r²SCAN run on HfRuSn (P-62m) finished: ħω_p = 1.27 eV, root-mean-square Fermi velocity = 2.09 ×10⁵ m/s, electrical resistivity times electron MFP = 79.1 ×10⁻¹⁶ Ω m², smallest intraband plasma frequency = 1.23 eV, maximum plasma frequency = 1.34 eV, resistivity scaling figure of merit ρλ for the best axis = 73.7 ×10⁻¹⁶ Ω m²
r²SCAN run on Ti6In2H (Fm-3m) finished: ħω_p = 2.28 eV, root-mean-square Fermi velocity = 2.14 ×10⁵ m/s, electrical resistivity times electron MFP = 21.8 ×10⁻¹⁶ Ω m²
r²SCAN run on BaAgSn3 (I4mm) finished: ħω_p = 4.63 eV, root-mean-square Fermi velocity = 9.69 ×10⁵ m/s, electrical resistivity times electron MFP = 24.5 ×10⁻¹⁶ Ω m², smallest intraband plasma frequency = 2.05 eV, maximum plasma frequency = 5.48 eV, resistivity scaling figure of merit ρλ for the best axis = 18.1 ×10⁻¹⁶ Ω m²
r²SCAN run on Zr3WMn8 (P1) finished: ħω_p = 1.50 eV, root-mean-square Fermi velocity = 1.44 ×10⁵ m/s, electrical resistivity times electron MFP = 34.2 ×10⁻¹⁶ Ω m², smallest intraband plasma frequency = 1.35 eV, maximum plasma frequency = 1.67 eV, resistivity scaling figure of merit ρλ for the best axis = 27.3 ×10⁻¹⁶ Ω m²
r²SCAN run on Y2Au6In (P-3m1) finished: ħω_p = 4.66 eV, root-mean-square Fermi velocity = 6.85 ×10⁵ m/s, electrical resistivity times electron MFP = 16.8 ×10⁻¹⁶ Ω m², smallest intraband plasma frequency = 4.12 eV, maximum plasma frequency = 4.91 eV, resistivity scaling figure of merit ρλ for the best axis = 15.9 ×10⁻¹⁶ Ω m²
r²SCAN run on CaPdCuSi2 (I-4m2) finished: ħω_p = 5.59 eV, root-mean-square Fermi velocity = 7.07 ×10⁵ m/s, electrical resistivity times electron MFP = 11.8 ×10⁻¹⁶ Ω m², smallest intraband plasma frequency = 5.32 eV, maximum plasma frequency = 6.09 eV, resistivity scaling figure of merit ρλ for the best axis = 10.3 ×10⁻¹⁶ Ω m²
r²SCAN run on CaCo3Ge2 (P6/mmm) finished: ħω_p = 3.15 eV, root-mean-square Fermi velocity = 3.65 ×10⁵ m/s, electrical resistivity times electron MFP = 19.4 ×10⁻¹⁶ Ω m², smallest intraband plasma frequency = 2.58 eV, maximum plasma frequency = 4.05 eV, resistivity scaling figure of merit ρλ for the best axis = 13.2 ×10⁻¹⁶ Ω m²
r²SCAN run on SrCoGa2 (Cmcm) finished: ħω_p = 2.87 eV, root-mean-square Fermi velocity = 3.61 ×10⁵ m/s, electrical resistivity times electron MFP = 24.7 ×10⁻¹⁶ Ω m², smallest intraband plasma frequency = 1.92 eV, maximum plasma frequency = 3.90 eV, resistivity scaling figure of merit ρλ for the best axis = 14.0 ×10⁻¹⁶ Ω m²
r²SCAN run on BaMg3In2 (P6_3/mmc) finished: ħω_p = 3.93 eV, root-mean-square Fermi velocity = 5.86 ×10⁵ m/s, electrical resistivity times electron MFP = 19.6 ×10⁻¹⁶ Ω m², smallest intraband plasma frequency = 3.90 eV, maximum plasma frequency = 3.98 eV, resistivity scaling figure of merit ρλ for the best axis = 19.5 ×10⁻¹⁶ Ω m²
r2SCAN+U+rVV10 run on RbTi2Br8 (P-1) finished: ħω_p = 0.28 eV, root-mean-square Fermi velocity = 0.30 ×10⁵ m/s, electrical resistivity times electron MFP = 201 ×10⁻¹⁶ Ω m², smallest intraband plasma frequency = 0.22 eV, maximum plasma frequency = 0.35 eV, resistivity scaling figure of merit ρλ for the best axis = 135 ×10⁻¹⁶ Ω m²
r²SCAN run on LaNiPdSn2 (P4/nmm) finished: ħω_p = 4.46 eV, root-mean-square Fermi velocity = 5.45 ×10⁵ m/s, electrical resistivity times electron MFP = 14.0 ×10⁻¹⁶ Ω m², smallest intraband plasma frequency = 3.82 eV, maximum plasma frequency = 4.75 eV, resistivity scaling figure of merit ρλ for the best axis = 12.4 ×10⁻¹⁶ Ω m²
r²SCAN run on CaMg3Rh4 (P4/mmm) finished: ħω_p = 5.85 eV, root-mean-square Fermi velocity = 6.57 ×10⁵ m/s, electrical resistivity times electron MFP = 9.78 ×10⁻¹⁶ Ω m², smallest intraband plasma frequency = 5.80 eV, maximum plasma frequency = 5.87 eV, resistivity scaling figure of merit ρλ for the best axis = 9.58 ×10⁻¹⁶ Ω m²
r²SCAN run on MnFeSi2 (P4/mmm) finished: ħω_p = 5.11 eV, root-mean-square Fermi velocity = 5.06 ×10⁵ m/s, electrical resistivity times electron MFP = 10.0 ×10⁻¹⁶ Ω m², smallest intraband plasma frequency = 4.93 eV, maximum plasma frequency = 5.20 eV, resistivity scaling figure of merit ρλ for the best axis = 9.66 ×10⁻¹⁶ Ω m²
r2SCAN+rVV10 run on Y8ZnAs3Te4 (R-3m) finished: ħω_p = 2.41 eV, root-mean-square Fermi velocity = 5.25 ×10⁵ m/s, electrical resistivity times electron MFP = 45.7 ×10⁻¹⁶ Ω m², smallest intraband plasma frequency = 2.40 eV, maximum plasma frequency = 2.41 eV, resistivity scaling figure of merit ρλ for the best axis = 44.3 ×10⁻¹⁶ Ω m²
r²SCAN run on WRhPt2 (Pmmn) finished: ħω_p = 3.52 eV, root-mean-square Fermi velocity = 3.31 ×10⁵ m/s, electrical resistivity times electron MFP = 15.2 ×10⁻¹⁶ Ω m², smallest intraband plasma frequency = 2.27 eV, maximum plasma frequency = 4.33 eV, resistivity scaling figure of merit ρλ for the best axis = 11.4 ×10⁻¹⁶ Ω m²
r²SCAN run on Y5CoAg2 (Pbam) finished: ħω_p = 2.03 eV, root-mean-square Fermi velocity = 2.24 ×10⁵ m/s, electrical resistivity times electron MFP = 29.2 ×10⁻¹⁶ Ω m², smallest intraband plasma frequency = 1.41 eV, maximum plasma frequency = 2.83 eV, resistivity scaling figure of merit ρλ for the best axis = 16.1 ×10⁻¹⁶ Ω m²
r²SCAN run on Mg2Rh6C (Fm-3m) finished: ħω_p = 4.69 eV, root-mean-square Fermi velocity = 4.42 ×10⁵ m/s, electrical resistivity times electron MFP = 10.3 ×10⁻¹⁶ Ω m²
r2SCAN+rVV10 run on PdInTiTe3 (P2_1/m) finished: ħω_p = 2.02 eV, root-mean-square Fermi velocity = 3.02 ×10⁵ m/s, electrical resistivity times electron MFP = 40.6 ×10⁻¹⁶ Ω m², smallest intraband plasma frequency = 0.98 eV, maximum plasma frequency = 3.05 eV, resistivity scaling figure of merit ρλ for the best axis = 18.7 ×10⁻¹⁶ Ω m²
r²SCAN run on Ca6Sn2P (P-62m) finished: ħω_p = 1.54 eV, root-mean-square Fermi velocity = 2.73 ×10⁵ m/s, electrical resistivity times electron MFP = 62.1 ×10⁻¹⁶ Ω m², smallest intraband plasma frequency = 1.39 eV, maximum plasma frequency = 1.79 eV, resistivity scaling figure of merit ρλ for the best axis = 51.7 ×10⁻¹⁶ Ω m²
r²SCAN run on Ca3La2Au4 (P21/c) finished: ħω_p = 1.92 eV, root-mean-square Fermi velocity = 2.36 ×10⁵ m/s, electrical resistivity times electron MFP = 34.0 ×10⁻¹⁶ Ω m², smallest intraband plasma frequency = 1.83 eV, maximum plasma frequency = 2.03 eV, resistivity scaling figure of merit ρλ for the best axis = 31.5 ×10⁻¹⁶ Ω m²
r²SCAN run on Pd5CuSb (P4/mmm) finished: ħω_p = 5.51 eV, root-mean-square Fermi velocity = 6.04 ×10⁵ m/s, electrical resistivity times electron MFP = 11.2 ×10⁻¹⁶ Ω m², smallest intraband plasma frequency = 5.12 eV, maximum plasma frequency = 6.22 eV, resistivity scaling figure of merit ρλ for the best axis = 9.21 ×10⁻¹⁶ Ω m²
r²SCAN run on LaAu4Ge2 (P4_2/mnm) finished: ħω_p = 3.79 eV, root-mean-square Fermi velocity = 5.46 ×10⁵ m/s, electrical resistivity times electron MFP = 20.0 ×10⁻¹⁶ Ω m², smallest intraband plasma frequency = 3.58 eV, maximum plasma frequency = 4.19 eV, resistivity scaling figure of merit ρλ for the best axis = 16.3 ×10⁻¹⁶ Ω m²
r²SCAN run on V3Ag (Cmmm) finished: ħω_p = 3.95 eV, root-mean-square Fermi velocity = 3.04 ×10⁵ m/s, electrical resistivity times electron MFP = 10.7 ×10⁻¹⁶ Ω m², smallest intraband plasma frequency = 3.25 eV, maximum plasma frequency = 4.47 eV, resistivity scaling figure of merit ρλ for the best axis = 7.94 ×10⁻¹⁶ Ω m²
r²SCAN run on Cu3Au4Al2 (C2/m) finished: ħω_p = 6.96 eV, root-mean-square Fermi velocity = 10.2 ×10⁵ m/s, electrical resistivity times electron MFP = 10.7 ×10⁻¹⁶ Ω m², smallest intraband plasma frequency = 6.56 eV, maximum plasma frequency = 7.34 eV, resistivity scaling figure of merit ρλ for the best axis = 9.87 ×10⁻¹⁶ Ω m²
r²SCAN run on TaRh3 (R-3m) finished: ħω_p = 4.53 eV, root-mean-square Fermi velocity = 4.84 ×10⁵ m/s, electrical resistivity times electron MFP = 12.3 ×10⁻¹⁶ Ω m², smallest intraband plasma frequency = 3.53 eV, maximum plasma frequency = 4.95 eV, resistivity scaling figure of merit ρλ for the best axis = 10.7 ×10⁻¹⁶ Ω m²
r²SCAN run on FePdAl2 (P4/mmm) finished: ħω_p = 4.06 eV, root-mean-square Fermi velocity = 5.80 ×10⁵ m/s, electrical resistivity times electron MFP = 18.1 ×10⁻¹⁶ Ω m², smallest intraband plasma frequency = 2.41 eV, maximum plasma frequency = 4.67 eV, resistivity scaling figure of merit ρλ for the best axis = 13.7 ×10⁻¹⁶ Ω m²
r²SCAN run on CaNi4B (P6/mmm) finished: ħω_p = 3.16 eV, root-mean-square Fermi velocity = 3.20 ×10⁵ m/s, electrical resistivity times electron MFP = 17.2 ×10⁻¹⁶ Ω m², smallest intraband plasma frequency = 3.10 eV, maximum plasma frequency = 3.27 eV, resistivity scaling figure of merit ρλ for the best axis = 17.1 ×10⁻¹⁶ Ω m²
r²SCAN run on ScTi2Co9 (R-3m) finished: ħω_p = 2.92 eV, root-mean-square Fermi velocity = 2.07 ×10⁵ m/s, electrical resistivity times electron MFP = 15.1 ×10⁻¹⁶ Ω m², smallest intraband plasma frequency = 2.90 eV, maximum plasma frequency = 2.93 eV, resistivity scaling figure of merit ρλ for the best axis = 14.8 ×10⁻¹⁶ Ω m²
r²SCAN run on SrCaAuGa (Amm2) finished: ħω_p = 4.07 eV, root-mean-square Fermi velocity = 4.72 ×10⁵ m/s, electrical resistivity times electron MFP = 15.8 ×10⁻¹⁶ Ω m², smallest intraband plasma frequency = 2.57 eV, maximum plasma frequency = 5.09 eV, resistivity scaling figure of merit ρλ for the best axis = 10.5 ×10⁻¹⁶ Ω m²
r²SCAN run on YbSnTeO6 (P312) finished: ħω_p = 0.85 eV, root-mean-square Fermi velocity = 0.81 ×10⁵ m/s, electrical resistivity times electron MFP = 98.1 ×10⁻¹⁶ Ω m², smallest intraband plasma frequency = 0.64 eV, maximum plasma frequency = 0.94 eV, resistivity scaling figure of merit ρλ for the best axis = 92.5 ×10⁻¹⁶ Ω m²
r²SCAN run on Pt2ScO6 (P-31m) finished: ħω_p = 1.51 eV, root-mean-square Fermi velocity = 1.46 ×10⁵ m/s, electrical resistivity times electron MFP = 32.6 ×10⁻¹⁶ Ω m², smallest intraband plasma frequency = 1.30 eV, maximum plasma frequency = 1.85 eV, resistivity scaling figure of merit ρλ for the best axis = 22.0 ×10⁻¹⁶ Ω m²
r2SCAN+rVV10 run on SrPdPtBi2 (P21/m) finished: ħω_p = 3.68 eV, root-mean-square Fermi velocity = 5.41 ×10⁵ m/s, electrical resistivity times electron MFP = 21.0 ×10⁻¹⁶ Ω m², smallest intraband plasma frequency = 2.32 eV, maximum plasma frequency = 4.28 eV, resistivity scaling figure of merit ρλ for the best axis = 16.2 ×10⁻¹⁶ Ω m²